First-principles data

When GeRuSe (Pmn2<sub>1</sub>) (temperature: 300) is calculated with self-consistent phonons (a learned potential corrected by r²SCAN+rVV10, on DFT's structure as the potential relaxed it when warm), the lowest static frequency in the superlattice at 300 K by SCPH in a potential corrected to r2SCAN is 51 cm⁻¹, the static frequency of the softest mode that doubles the cell at 300 K by SCPH in a potential corrected to r2SCAN is 77 cm⁻¹, the static frequency of the lowest optical mode at Γ at 300 K by SCPH in a potential corrected to r2SCAN is 102 cm⁻¹, the anharmonicity σ at 300 K by SCPH in a potential corrected to r2SCAN+rVV10 is 0.15, the volume at 300 K by SCPH in a potential corrected to r2SCAN is 17.28 Å³ per atom and the vibrational free energy at 300 K by SCPH in a potential corrected to r2SCAN is -4.7 meV per atom.